At the DFT-r2SCAN level, CaRh6Sn3Si (space group P-6m2) shows an ε2^inter(3 eV) of 12 and an ε2^inter(5 eV) of 7.4.
According to DFT-r2SCAN, a (111) slab of C15 HfCo2 (top layer half a plane of Hf, then Co and, on the other side, top layer half a plane of Hf, then 3 Co) has an average surface energy of 2.67 J/m2 and a mean direction-averaged surface stress (tensile positive) of 3.0 N/m.
At the DFT-r2SCAN level, In2GeTe (space group I-42d) shows a ΔHf of -0.25 eV/atom.
According to LAK, brunogeierite (Fe2GeO4) has a cell length a of 8.487 Å. When it is measured, a = 8.411 Å (spinel).
At the a thermal average over PBEsol's bands (fitted to HSE06's) level, orthorhombic perovskite PrInO3 shows an electron conductivity mass m*c from the HSE06 band structure of 0.400 m_e.
According to MS2, MoPd (space group Pm-3m) (remark: doubtful: it includes the strain energy of another functional's geometry) has a relative energy vs. the Pmma polymorph of 514.3 meV/atom.
At the r²SCAN+rVV10 with HSE06 band edges level, Se incorporated on the Sb sublattice (Se_Sb) in Sr5Al2Sb6 (space group Pnma) (8d (0.17, 0.56, 0.17), at the defect's most favourable chemical potentials) (remark: further charges may be stable) shows a defect formation energy ΔHD,q (q = +1, EF = EV) of 0.51 eV and a defect formation energy ΔHD,q (q = -1, EF = EV) of 2.89 eV.
At the DFT-PBEsol level, Y3Ru2Ga (space group P4/mmm) shows a frequency of the lowest Γ-point optical mode (negative values denote imaginary frequencies) of 70.72 cm-1, a phonon-induced electrical resistivity parallel to the basal plane at 300 K of 10.54 μΩ·cm, a phonon contribution to the c-axis resistivity at 300 K of 28.11 μΩ·cm, an e-ph coupling constant of 0.343 and an electron mean free path at 300 K of 10.34 nm.
According to DFT-r2SCAN, CaCuP (space group P6_3/mmc) has a cell volume per atom of 18.3 Å³/atom.
At the DFT-r2SCAN level, Zr3Ni (space group Cmcm) (elements: metals) shows a formation energy E_f of the most favorable swap defect between two different elements of 1.51 eV.
According to r²SCAN+U, Ba2LuNpO6 (space group Fm-3m) has a calculated band gap of 1.76 eV.
According to DFT-r2SCAN, Li4PtO4 (space group I4/m) (remark: doubtful: a missing or small moment may come from starting with too little spin, or none) has a N(E) within ~0.4 eV of EF of 0.682 states/eV per atom.
At the r²SCAN+rVV10 with HSE06 band edges level, the monoclinic HfO2(11-1)/Ca4Sb2O(001) interface shows a valence-band offset (HfO2 minus Ca4Sb2O) of -4.27 eV and a conduction-band offset (HfO2 minus Ca4Sb2O) of 0.0356 eV.
At the PBEsol+DMFT level, MgRh3In2 (space group P-3m1) shows a largest paramagnetic-state d-shell local moment at long times of 0.038 μ_B, a highest instantaneous on-site magnetic moment of the d electrons of 1.113 μ_B and an effective mass enhancement of 1.131.
According to r²SCAN+SOC, Ta3Nb4Rh (space group P4/mmm) has a N(E) within ~0.2 eV of EF of 0.934 states/eV per atom.
According to DFT-r2SCAN, LaRh2GeBi (space group P4/nmm) has a worst-axis ρ0λ of 90.1 ×10⁻¹⁶ Ω m².
At the DFT-PBEsol level, TaP (space group I41md) (-3% biaxial strain in the (100) plane) shows a reflectance at 589 nm of 52.04 %, an optical constant n at 589 nm of 4.310, an optical constant n at 193 nm of 2.596 and an extinction coefficient k at 193 nm of 2.819.
At the r²SCAN+rVV10 level, Cs3AgO2 (space group Pnnm) shows a dE_g/dP of -31.7 meV/GPa, a calculated dE_g/d ln V of 0.77 eV, a calculated hydrostatic deformation potential of the lowest direct gap (dE/d ln V) of 0.77 eV and a K of 24.2 GPa.
At the r²SCAN+rVV10 with HSE06 band edges level, O incorporated on the P sublattice (O_P) in ordered InAs0.75P0.25 (space group Pmm2) (in the growth limit that most favours this defect) shows a defect formation energy E^f for a mid-gap Fermi level of 1.53 eV.
At the DFT-r2SCAN level, a (10-11) slab of Fe3Al13 (space group R3c) (top layer FeAl3, then Al) shows a workfunction of 4.39 eV.
According to r²SCAN shifted to the HSE06 gap, BaSrYNbO6 (space group P-1) has a n (λ = 589 nm, E at 37° to b) of 2.07, a n (λ = 589 nm, E at 12° to c) of 2.07 and a refractive index n at 35° from [100] (λ = 589 nm) of 2.09.
At the DFT-r2SCAN level, NaAg2GaF6 (space group P2_1/c) shows a per-atom electron population of the occupied F(2p) states of 5.6 and a band center ε_2p − E_VBM of occupied F states of -3.57 eV.
At the DFT-r2SCAN level, ZrCo6Ge6 (space group Immm) shows a calculated band gap of 0.00 eV.
At the PET-OMat-S (machine-learned potential) level, Mg3Zn4Se7 (space group R3) shows a modulus of rigidity (Hill average) of 21.62 GPa, an aggregate Young's modulus Y (VRH) of 56.78 GPa, a stiffness matrix element C11 of 84.87 GPa, a stiffness matrix element C12 of 36.03 GPa, a stiffness matrix element C13 of 30.83 GPa and a stiffness matrix element C33 of 90.46 GPa.